Calculated properties

formula	space group	functional	result
orthorhombic rubidium tin phosphide (Rb₂SnP₂)	Ibam	r2SCAN+rVV10	conventional cell volume 669.0 Å³; number of formula units Z 4
orthorhombic lead hafnium tin oxide (Pb₂HfSnO₆)	Pmm2	GGA-PBE	volume of the conventional unit cell (10 atoms) 143.9 Å³; volume per atom 14.39 Å³